a dielectric-dependent hybrid + SOC run on junction between β-Al₀.₂₅Ga₁.₇₅O₃ and β-Al₀.₅In₀.₂₅Ga₁.₂₅O₃, coherently strained to (2̄01)-oriented β-Al₀.₅In₀.₂₅Ga₁.₂₅O₃ (remark: this method failed a lab check: barrier for holes) finished: valence band offset E_v(β-Al₀.₂₅Ga₁.₇₅O₃) − E_v(β-Al₀.₅In₀.₂₅Ga₁.₂₅O₃) = -0.136 eV
r2SCAN+rVV10 run on rhombohedral CaIn₄MnSe₈ (R3m) finished: shear modulus G = 10.9 GPa, Young's modulus (Y) = 30.8 GPa, Poisson's ratio = 0.41, theoretical density = 5.25 g cm⁻³, bulk modulus = 56.9 GPa, Ranganathan–Ostoja-Starzewski anisotropy index = 4.4
r2SCAN run on cubic AlCr₄S₈ (F4̄3m) finished: magnetic moment on the chromium atom = 2.65 Bohr magnetons
r2SCAN+rVV10 with HSE06 band edges run on monoclinic Cu₂HgSSiTe₃ (Cm), N_S defect finished: ε(0/-) − E_v = 0.02 eV, E_c − ε(0/-) = 0.77 eV
r2SCAN run on monoclinic Cd₂Cs₃RbSn₂ (Pm) finished: distance to the convex hull = 2 meV/atom, cohesive energy = 1.73 eV/atom, theoretical density = 4.30 g cm⁻³, formation energy with SOC = -0.295 eV/atom
r2SCAN run on hexagonal HfN (P6₃/mmc) finished: shear modulus G = 170 GPa, Young's modulus (Y) = 424 GPa [measured: HfN (NaCl type, Fm-3m): Young's modulus = 464 GPa; HfN (rock salt, Fm-3m): shear modulus = 174 GPa]
r2SCAN with HSE06 band edges run on wurtzite-kesterite Cu₂S₄SiZn, V_Cu defect, 2a site (0, 0.15, 0), most favorable growth conditions for the defect finished: ΔE_f(q = 0) with the Fermi energy at the VBM = 0.97 eV, ΔE_f(q = -1) with the Fermi energy at the VBM = 1.14 eV
Meep, on r2SCAN+U with the gap of HSE06 run on trigonal Ni₃O₉PdPt₂ (P3̄) finished: ER of the wire-grid polarizer (WGP) at 248 nm = 45.0 dB
HSE06 run on A15 Mo3Pt (Pm-3n) finished: computed bandgap = 0.0 eV [measured: band gap = 0 eV (A15, a metal, no gap)]
r2SCAN run on orthorhombic HfN₆Ti₄ (Cmcm) finished: shear modulus G = 169 GPa, Young's modulus (Y) = 419 GPa, Poisson's ratio = 0.24, theoretical density = 6.83 g cm⁻³, bulk modulus = 264 GPa, Ranganathan–Ostoja-Starzewski anisotropy index = 0.20
LC-ωPBE run on orthorhombic Nd₂Te₃ (Pnma), after r2SCAN+rVV10 structural relaxation (remark: 4f levels left out) finished: computed E_g^dir = 4.31 eV [measured: Nd2Te3 (Th3P4 type, I-43d): band gap = 0.6 eV]
r2SCAN+rVV10 run on rhombohedral AsBrCu (R3̄m) finished: ΔH_f = -0.3 eV/atom
r2SCAN run on tetragonal Al₄BaMg₈ (I4/mmm) finished: Drude plasma energy ħΩ_p = 4.82 eV, Fermi-surface rms average of v_F = 7.53 ×10⁵ m/s, product of electrical resistivity ρ and carrier mean free path λ = 17.2 ×10⁻¹⁶ Ω m², min. plasma freq. = 3.90 eV, plasma frequency along the direction where it is highest = 6.26 eV, best-axis ρλ = 11.3 ×10⁻¹⁶ Ω m²
r2SCAN run on Mg4Pd2AgAu (R-3m) finished: Drude plasma energy ħΩ_p = 7.57 eV, Fermi-surface rms average of v_F = 10.8 ×10⁵ m/s, product of electrical resistivity ρ and carrier mean free path λ = 9.59 ×10⁻¹⁶ Ω m², min. plasma freq. = 7.39 eV, plasma frequency along the direction where it is highest = 7.66 eV, best-axis ρλ = 9.44 ×10⁻¹⁶ Ω m²
r2SCAN+rVV10 run on HfSe₂ monolayer on a Rh(111) electrode finished: W_ad (unrelaxed) = 1.349 J/m², interface distance d = 2.267 Å, contact work function = 5.175 eV, vacuum level shift on adding the 2D layer = -0.236 eV
phonons alone in PBEsol, at 300 K run on tetragonal GeS₂Sc₄ (I4/mmm) finished: electron mean free path at 300 K = 6.3 nm
MACE-MPA-0 (machine-learned potential) run on cubic AgPd₂Sb (Fm3̄m) finished: minimum optical phonon frequency ω_min at the Γ point (imaginary modes negative) = 91.83 1/cm
r2SCAN run on Mn2CoGa (Imm2) finished: maximum phonon frequency = 294 1/cm, phonon band centre = 191 1/cm, T_D derived from the average phonon frequency = 366 K, largest gap in the vibrational density of states (VDOS) = 0 1/cm, vibrational zero-point energy = 35.5 meV/atom, c_v at 298 K = 0.388 J g⁻¹ K⁻¹
r2SCAN+rVV10 run on orthorhombic CaSSeSn (Pmm2) finished: density of states effective mass for electrons = 0.40 m0, conduction band effective density of states N_c at 300 K = 6.4e+18 cm^-3, energy separation to the next conduction band = 0.22 eV, effective hole mass = 0.064 m0, m_h* (DOS) = 0.061 m0, effective density of states for holes at T = 300 K = 3.8e+17 cm^-3
r2SCAN run on orthorhombic CGaTeY₄ (Cmcm) finished: R(450 nm) = 37 %, R(550 nm) = 42 %, R(633 nm) = 48 %, R(650 nm) = 47 %
r2SCAN+rVV10 run on P6/mmm VB2(10-12) on P63/mmc C(0001) finished: ideal work of separation (W_sep) = 1.14 J/m², shortest interfacial contact distance = 2.25 Å, Φ(VB₂) − Φ(C) = -0.48 eV
r2SCAN run on orthorhombic AlN₄Zr₆ (Cmcm) finished: electronic DOS at the Fermi energy = 0.37 per eV per atom
r2SCAN+rVV10 run on wurtsalt ZnZrN2 (P3m1), (11-20) surface, 8.2 Å film finished: E_vac − E_CBM = 2.0 eV
r2SCAN run on orthorhombic NiSc (Cmcm) finished: R(450 nm) = 49 %, R(550 nm) = 55 %, R(633 nm) = 54 %, R(650 nm) = 55 %
r2SCAN+rVV10 and r2SCAN run on orthorhombic MgSe₂Zn (Pmc2₁) finished: dimensionless Fröhlich coupling strength for electrons = 0.555, binding energy of the electron polaron = 20 meV, polaronic electron mass = 0.19 m0, valence-band Fröhlich constant = 1.43, binding energy of the hole polaron = 52 meV, effective mass of the hole polaron = 1.7 m0
r2SCAN run on L21 Au₂InTi finished: minimum Au–In interatomic distance = 2.86 Å, minimum Au–Ti interatomic distance = 2.86 Å
r2SCAN run on LaSiO3F (P-62c) finished: F_vib(50 K) = 76 meV/atom, F_vib(100 K) = 74 meV/atom, F_vib(200 K) = 65 meV/atom, F_vib(298 K) = 48 meV/atom, F_vib(600 K) = -37 meV/atom, F_vib(1000 K) = -203 meV/atom
HSE06 run on trigonal Mo₃S₄Se₄W (P3m1), (0001) surface plane, S-terminated, with Mo, S and Se beneath, from the bulk band edges finished: VBM depth below vacuum = 5.5 eV
rev-vdW-DF2 run on orthorhombic Ca₂CdCuGa₆ (C222) (remark: doubtful: it includes the strain energy of another functional's geometry) finished: mixing enthalpy with respect to I4̄m2 CaCdGa₃ and I4̄m2 CaCuGa₃ = -8.016 meV/atom
r2SCAN+rVV10 run on monoclinic Li₂S₃Te (P2₁/c) finished: theoretical density = 3.28 g cm⁻³, decomposition energy ΔE_d (compound minus competing phases) = -55 meV/atom, cohesive energy = 3.29 eV/atom
r2SCAN+rVV10 run on TmIn₃(111) (Pm3̄m) on a HfSe₂(0001) (P3̄m1) substrate finished: shortest interfacial contact distance = 3.02 Å, interfacial dipole = -0.927 eV
HSE12s run on trigonal NOZr₆ (P3̄1c), F_O defect, site fraction 1/4 finished: density of states within about 0.4 eV of the Fermi energy = 0.477 states/eV per atom